DFT results

Within PET-OMAD-S (machine-learned potential), Pb1 Se1 Sn1 Te1 [No. 160] (remark: without LO-TO splitting) is found to have a maximum zone-center phonon frequency (no LO-TO splitting) of 120 cm⁻¹. Ga5SbAs4 [I-4] was studied in HSE (remark: without LO-TO splitting), where its maximum zone-center phonon frequency (no LO-TO splitting) equals 263 cm⁻¹. SrSb [P-62m] was studied in r2SCAN+rVV10 (remark: without LO-TO splitting), where its maximum zone-center phonon frequency (no LO-TO splitting) equals 166 cm⁻¹. YAgSn [F-43m] was studied in PET-OMat-S (machine-learned potential) (remark: without LO-TO splitting), where its maximum zone-center phonon frequency (no LO-TO splitting) equals 156 cm⁻¹. Au1 Ga1 Sc1 [No. 187] was studied in MACE-MPA-0 (machine-learned potential) (remark: without LO-TO splitting), where its maximum zone-center phonon frequency (no LO-TO splitting) equals 205 cm⁻¹. Within r2SCAN+rVV10, In1 Sb1 Se2 [No. 166] (remark: without LO-TO splitting) is found to have a maximum zone-center phonon frequency (no LO-TO splitting) of 144 cm⁻¹. Within r²SCAN, Ag1 Pt1 Y2 [No. 38] (remark: without LO-TO splitting) is found to have a maximum zone-center phonon frequency (no LO-TO splitting) of 178 cm⁻¹. Bi1 Ca4 O1 Sb1 [No. 107] was studied in r2SCAN+rVV10 (remark: without LO-TO splitting), where its maximum zone-center phonon frequency (no LO-TO splitting) equals 339 cm⁻¹. As1 Bi1 Sc2 [No. 194] (at 1.5 GPa) was studied in GGA-PBEsol (remark: without LO-TO splitting), where its maximum zone-center phonon frequency (no LO-TO splitting) equals 249 cm⁻¹. Cr2 Ir1 [No. 63] was studied in r²SCAN (remark: without LO-TO splitting), where its maximum zone-center phonon frequency (no LO-TO splitting) equals 273 cm⁻¹. Within SevenNet-0 (machine-learned potential), Ba1 Fe1 La1 O6 Sb1 [No. 8] (remark: without LO-TO splitting) is found to have a maximum zone-center phonon frequency (no LO-TO splitting) of 662 cm⁻¹. Within HSE, B11 TiAu [No. 129] (under uniaxial strain of +0.8% in the [001] direction) (remark: without LO-TO splitting) is found to have a maximum zone-center phonon frequency (no LO-TO splitting) of 306 cm⁻¹. Y3FeZn2 [P4/mmm] was studied in GGA-PBEsol (remark: without LO-TO splitting), where its maximum zone-center phonon frequency (no LO-TO splitting) equals 175 cm⁻¹. Within GGA-PBEsol, Ga2 Mn3 Ni3 [No. 47] (remark: not the ground state; without LO-TO splitting) is found to have a maximum zone-center phonon frequency (no LO-TO splitting) of 285 cm⁻¹. Within PET-OMat-S (machine-learned potential), Li1 Pt1 Ti4 [No. 123] (-1.6% biaxial strain parallel to (110)) (remark: without LO-TO splitting) is found to have a maximum zone-center phonon frequency (no LO-TO splitting) of 388 cm⁻¹. Zr4RuCu [Cmmm] (-1% biaxial strain in the (100) plane) was studied in PET-OMAD-S (machine-learned potential) (remark: without LO-TO splitting), where its maximum zone-center phonon frequency (no LO-TO splitting) equals 224 cm⁻¹.